First-principles data

Q: What does DFT-r2SCAN give for MoVNb4 in P-3m1?
A: The density is 8.49 g/cm³.